DFT results

DFT-PBEsol gives La2InGaO6 (C2/m, #12) a volume of the conventional unit cell of 256.0 Å³ and a number of formula units Z of 2.
DFT-PBEsol gives AlGaAs2 (Cm) a volume of the conventional unit cell of 547.5 Å³, a number of formula units Z of 6 and a volume per atom of 22.81 Å³.
r2SCAN+SOC predicts that InB4P5 (R3m) has a unit-cell volume (hexagonal axes) of 430.0 Å³ and a number of formula units Z of 3.
DFT-PBEsol predicts that Li2MgGeTe4 (I-4, #82) has a unit-cell volume of 490.9 Å³ and a number of atoms in the cell of 16.
HSEsol predicts that Na8Mg9Al6SiP16 (P1, #1) has a cell volume of 818.8 Å³ and a number of atoms in the cell of 40.
DFT-HSE06 predicts that V2CrMn (P4/mmm, #123) has a conventional cell volume of 46.67 Å³ and a number of atoms in the cell of 4.
SevenNet-l3i5 (machine-learned potential) predicts that Ti6NbMoCo16 (I-42m, #121) has a volume of the conventional unit cell of 590.5 Å³, a number of formula units Z of 2 and a volume per atom of 12.30 Å³.
DFT-r2SCAN predicts that WAl4 (Cm, #8) has a unit cell volume of 475.2 Å³ and a number of formula units Z of 6.
DFT-PBEsol gives PbGeCSi (R3m, #160) a unit cell volume (hexagonal axes) of 213.2 Å³ and a number of atoms in the cell of 12.
DFT-r2SCAN gives CsGdS4 (P4/nbm, #125) a volume of the unit cell (12 atoms) of 313.7 Å³.
EAM (force field) gives AlCu (P-6m2, #187) (remark: doubtful: it relaxed to a cell whose proportions differ from the given one's by over 8%) a cell volume V (2 atoms) of 28.66 Å³.
SevenNet-0+D3(BJ) (machine-learned potential) predicts that SnZnSe2 (R3m, #160) has a unit cell volume (hexagonal axes, 12 atoms) of 323.1 Å³.